Computed values

## Fr2GeP2 [Ibam]
r2SCAN+rVV10 shifted to the HSE06 gap results
a-axis refractive index at 589 nm: 2.66
b-axis refractive index at 589 nm: 2.68
index of refraction for c-polarized light (589 nm): 2.97

## W3MoSe6S2 [P3m1]
r2SCAN+rVV10 shifted to the HSE06 gap results
n_⊥c (λ = 589 nm): 4.75
index of refraction for c-polarized light (589 nm): 3.27

## LiLuP2S6 [C2/c]
r2SCAN+rVV10 shifted to the HSE06 gap results
589 nm refractive index for polarization 38° off the c-axis: 2.27
n(589 nm) at 42° from the a axis: 2.36
b-axis refractive index at 589 nm: 2.43

## Rb3Bi2Br3Cl6 [P321]
r2SCAN shifted to the HSE06 gap with spin–orbit coupling results
n_⊥c (λ = 589 nm): 2.10
index of refraction for c-polarized light (589 nm): 2.14